DFT results

wurtzite GaN (space group P63mc), neutral H interstitial, 36-atom cell, N-rich by DFT-PBEsol → ΔEf 2.87 eV
cubic Rb2Te, neutral Te-site vacancy (V_{Te}), 24-atom simulation cell, Te-rich chemical potentials by DFT-PBE (remark: doubtful: it includes the strain energy of another functional's geometry) → ΔEf 3.66 eV
ordered Hf0.75Zr0.25O2 (space group #121), neutral native Zr interstitial (Zr_{i}), relative to the pure elements, supercell of 24 atoms by DFT-PBEsol (remark: doubtful) → ΔEf 3.19 eV
ordered CdSe0.5Te0.5 (space group #160), neutral Cd-site vacancy (V_{Cd}) (next to 3 Se and 1 Te), relative to the pure elements, supercell of 28 atoms by TPSS (remark: doubtful: it includes the strain energy of another functional's geometry) → ΔEf 2.66 eV
TaSe2, neutral Ta vacancy in a sheet, 36-atom cell, Ta-rich by DFT-PBE → ΔEf 4.42 eV
TiZrN2 (space group P4/mmm), neutral Ti vacancy, 32-atom cell, from the pure elements by DFT-PBEsol → ΔEf 3.09 eV
AlB3P4 (space group #215), neutral native P interstitial (P_{i}), relative to the pure elements, supercell of 32 atoms by PBE+D2 (remark: doubtful: it includes the strain energy of another functional's geometry) → ΔEf 3.70 eV
ordered Mg0.375Zn0.625O (space group #8), neutral Mg antisite on the Zn site (Mg_{Zn}) (site 1 of 4), relative to the pure elements, supercell of 32 atoms by DFT-PBEsol (remark: doubtful: it includes the strain energy of another functional's geometry) → ΔEf -2.25 eV
ordered Al0.75Ga0.25P (space group #215), neutral P antisite on the Ga site (P_{Ga}), relative to the pure elements, supercell of 32 atoms by DFT (r2SCAN) (remark: doubtful: it includes the strain energy of another functional's geometry) → ΔEf 2.94 eV
Ti4CN3 (space group Pm-3m), neutral Ti vacancy (next to 2 C and 4 N), 32-atom cell, from the pure elements by MACE-MPA-0 (machine-learned potential) → ΔEf 4.99 eV
LaP3O9 (space group #20), neutral O-site vacancy (V_{O}) (site 4 of 5), relative to the pure elements, supercell of 26 atoms by PBEsol+D3(BJ) (remark: doubtful: it includes the strain energy of another functional's geometry) → ΔEf 4.32 eV
ordered Sc0.5Ga0.5N (space group #166), neutral Ga antisite on the Sc site (Ga_{Sc}), biaxially strained by +1% in the (0001) plane ({111} in cubic notation), cell of 28 atoms, elemental reference states by SevenNet-l3i5 (machine-learned potential) → ΔEf 3.83 eV
BaLaCuO4 (space group #107), neutral O-site vacancy (V_{O}), O-rich regime by DFT-PBEsol → ΔEf 1.11 eV
ordered Hf0.5Zr0.5Se2 (space group #166), neutral Se-site vacancy (V_{Se}) (next to 1 Hf, 3 Se and 3 Zr), relative to the pure elements, supercell of 24 atoms by PET-OMat-S (machine-learned potential) → ΔEf 0.50 eV
Pt2Pd2GeSi (space group Pmmm), neutral Pt vacancy, 24-atom cell, from the pure elements by PET-OMat-S (machine-learned potential) → ΔEf 1.36 eV
MgRuSn4 (space group I4/mcm), neutral Mg interstitial, 24-atom cell, from the pure elements by DFT-PBE → ΔEf 2.31 eV
ordered Ge1.5Si1.5N4 (space group #5), neutral Ge-site vacancy (V_{Ge}) (site 2 of 2), relative to the pure elements, supercell of 28 atoms by DFT (LDA) (remark: doubtful: it includes the strain energy of another functional's geometry) → ΔEf 9.34 eV
Al2NP (space group #160), neutral H interstitial defect (H_{i}), relative to the pure elements, supercell of 28 atoms by DFT (LDA) (remark: doubtful: it includes the strain energy of another functional's geometry) → ΔEf 0.47 eV
zinc-blende AlAs (space group F-43m), neutral As-on-Al antisite, 32-atom cell, As-rich by MACE-MPA-0 (machine-learned potential) → ΔEf 0.83 eV
ordered HfS1.5Se0.5, neutral Hf-site vacancy (V_{Hf}) (next to 5 S and 1 Se) in a sheet, relative to the pure elements, supercell of 36 atoms by DFT (LDA) (remark: doubtful: it includes the strain energy of another functional's geometry) → ΔEf 6.69 eV
1T-PtSe2 (space group #164), neutral Pt-site vacancy (V_{Pt}), 27-atom simulation cell, Pt-rich chemical potentials by TPSS (remark: doubtful: it includes the strain energy of another functional's geometry) → ΔEf 1.80 eV
rutile MgF2 (space group P42/mnm), neutral F vacancy, under -2.4% of biaxial strain in the (001) plane, 24-atom cell, Mg-rich by PBE+D3 (remark: doubtful: it includes the strain energy of another functional's geometry) → ΔEf 1.89 eV
SrAuSi3 (space group #107), neutral Si-site vacancy (V_{Si}) (4-fold site), +0.75% biaxial strain in the (001) plane of the ordered structure, 25-atom supercell, referenced to the pure elements by r²SCAN+D3(BJ) → ΔEf 0.51 eV
LaYNb2O8 (space group #5), neutral La antisite on the Nb site (La_{Nb}) (site 2 of 2), relative to the pure elements, supercell of 24 atoms by DFT-PBEsol (remark: doubtful: it includes the strain energy of another functional's geometry) → ΔEf 3.74 eV